Computed values

- Ga3Ge2 in C2/m: DFT-r2SCAN net magnetic moment 0.00 μB/formula unit
- La2Cd17 in R-3m, rhombohedral: DFT-r2SCAN net magnetic moment 0.00 μB/formula unit
- NiAs-type LaI: DFT-r2SCAN net magnetic moment 0.00 μB/formula unit
- Ca2Y in P-3m1, trigonal: DFT-r2SCAN net magnetic moment 0.00 μB/formula unit
- LuRu in Pm-3m, cubic: DFT-PBE net magnetic moment 0.00 μB/formula unit
- Ru3Ir in Pm-3m, cubic: DFT-r2SCAN net magnetic moment 0.00 μB/formula unit
- MnSiO3 in Pbcn, orthorhombic: r2SCAN+U net magnetic moment 0.00 μB/formula unit
- MoIr in P4/mmm, tetragonal: DFT-r2SCAN net magnetic moment 0.00 μB/formula unit